Computed values

| Formula | Symmetry | System | Theory | Computed band gap [eV] | measured |
|---|---|---|---|---|---|
| SrIr$_4$Ga$_2$Ge$_4$ | #121 | - | hybrid DFT (HSE06) | 0.37 | - |
| SrMg$_2$TcN$_4$ | #31 | - | hybrid DFT (HSE06) | 1.38 | - |
| Ag$_3$Au$_4$In | #139 | - | hybrid DFT (HSE06) | 0.00 | - |
| Cu3Au6Zn2 | P-1 | - | DFT (r2SCAN) | 0.00 | - |
| SrGa$_2$Se$_4$ | #97 | - | DFT (r2SCAN) | 2.22 | - |
| Ba$_5$Ga$_6$F$_2$ | #165 | - | hybrid DFT (HSE06) | 0.88 | - |
| ordered Mg$_{0.5}$Cd$_{0.5}$S | #156 | biaxially strained by +2% in the (10$\bar{1}$0) plane | hybrid DFT (HSE06) | 2.83 | - |
| gray antimony (Sb) | - | - | rev-vdW-DF2 | 0.00 | Sb (amorphous): band gap = 0.1 eV |
| LiNbO3 | P4mm | - | hybrid DFT (HSE06) | 3.44 | LiNbO3 (phase not stated): band gap = 4.19 eV (6 K, indirect, optical absorption) |
| ordered NbSe$_{1.75}$S$_{0.25}$ | #160 | - | HSE06+D3(BJ) | 0.00 | - |
| BaMg$_2$Sb$_2$ | #164 | - | DD-RSH-CAM with spin-orbit coupling | 1.24 | - |
| C18H28N4O2S2Si | P-1 | - | hybrid DFT (HSE06) | 3.94 | - |